Calculated properties

| Compound | Space group | Functional | Unit cell volume (Z = 2) [Å³] | Volume per atom [Å³] |
|---|---|---|---|---|
| TiCoAl | I4mm | HSE06 hybrid DFT | 79.62 | 13.27 |